DFT-r2SCAN run on BaBe2P2 (I4/mmm) finished: density = 3.99 g/cm³, energy above competing phases = -163 meV/atom, cohesive energy = 4.14 eV/atom
r2SCAN+rVV10 run on ordered Ga0.5Al0.5P (I-42d) finished: density = 3.25 g/cm³, energy above competing phases = 4 meV/atom, cohesive energy = 4.09 eV/atom